{"compound": "ZrCu3LiSe4", "space_group": "P-43m", "method": "HSE", "cell volume (9 atoms) [Å³]": 200.5}
{"compound": "In3AlNAs3", "space_group": "P3m1", "method": "HSE", "unit cell volume (Z = 1) [Å³]": 188.3, "volume per atom [Å³]": 23.54}
{"compound": "Al2Te5", "space_group": "I4/m", "method": "r2SCAN+rVV10", "volume of the conventional unit cell (Z = 2) [Å³]": 445.6}
{"compound": "Ga6Fe6Sm", "space_group": "Immm", "method": "r²SCAN", "conventional cell volume (Z = 2) [Å³]": 374.1}
{"compound": "TiMgO3", "space_group": "P4mm", "method": "GGA-PBEsol", "conventional cell volume (Z = 1) [Å³]": 61.20}
{"compound": "AgCoP", "space_group": "P4/nmm", "method": "LDA", "remark": "doubtful", "cell volume (Z = 2) [Å³]": 78.60}
{"compound": "GeIrF8", "space_group": "Pc", "method": "r2SCAN+rVV10", "volume of the conventional unit cell [Å³]": 960.0, "number of atoms in the cell": 80}
{"compound": "corundum-type In2S3", "method": "PET-OMAD-S (machine-learned potential)", "unit cell volume (hexagonal axes, Z = 6) [Å³]": 659.5}
{"compound": "Ca3PAs", "space_group": "Pmm2", "method": "GGA-PBEsol", "unit cell volume (5 atoms) [Å³]": 157.5, "volume per atom [Å³]": 31.51}
{"compound": "Cu5MnSb", "space_group": "P4/mmm", "method": "GGA-PBEsol", "cell volume V (Z = 1) [Å³]": 99.10, "volume per atom [Å³]": 14.16}
{"compound": "MgPbBaO2Br2", "space_group": "Cm", "method": "SevenNet-l3i5 (machine-learned potential)", "unit cell volume (Z = 2) [Å³]": 345.2}
{"compound": "SnBi2FeO6", "space_group": "P2_1/c", "method": "r²SCAN", "cell volume (Z = 2) [Å³]": 259.2, "volume per atom [Å³]": 12.96}
{"compound": "Sb2TeSe2", "space_group": "R3m", "method": "r2SCAN+rVV10", "unit-cell volume (hexagonal axes, 15 atoms) [Å³]": 435.5, "volume per atom [Å³]": 29.03}
{"compound": "InSc3Si4O14", "space_group": "C2", "method": "SevenNet-l3i5 (machine-learned potential)", "unit-cell volume [Å³]": 527.3, "number of formula units Z": 2}
{"compound": "Mn2Ba3O8", "space_group": "R-3m", "method": "r2SCAN+U", "volume of the unit cell (hexagonal axes) [Å³]": 607.2, "number of atoms in the cell": 39}
{"compound": "Zr5Sc3N8", "space_group": "R-3m", "method": "r²SCAN", "unit cell volume (hexagonal axes) [Å³]": 566.9, "number of formula units Z": 3}
{"compound": "Cu2InAlSe4", "space_group": "I-4", "method": "PET-MAD-S 1.6 (machine-learned potential)", "unit-cell volume [Å³]": 369.2, "number of atoms in the cell": 16}
{"compound": "Ir4SiGe", "space_group": "Pmn2_1", "method": "GGA-PBEsol", "volume of the conventional unit cell [Å³]": 165.2, "number of formula units Z": 2, "volume per atom [Å³]": 13.77}
{"compound": "SnTa4C2P", "space_group": "P-6m2", "method": "r²SCAN", "conventional cell volume (Z = 1) [Å³]": 116.7}
{"compound": "MnLiSe2", "space_group": "P-3m1", "method": "r²SCAN", "unit-cell volume [Å³]": 75.84, "number of atoms in the cell": 4, "volume per atom [Å³]": 18.96}
{"compound": "TlPdLu", "space_group": "P-62m", "method": "GGA-PBE", "volume of the unit cell [Å³]": 196.4, "number of atoms in the cell": 9, "volume per atom [Å³]": 21.82}
{"compound": "TeSe", "space_group": "F-43m", "method": "AM05", "unit cell volume [Å³]": 295.4, "number of atoms in the cell": 8, "volume per atom [Å³]": 36.92}
{"compound": "InBiSeS2", "space_group": "P2_1/m", "method": "HSE", "conventional cell volume (Z = 2) [Å³]": 270.5}
{"compound": "GaAg2O3", "space_group": "P6_3/mcm", "method": "r²SCAN", "cell volume V [Å³]": 305.0, "number of atoms in the cell": 24, "volume per atom [Å³]": 12.71}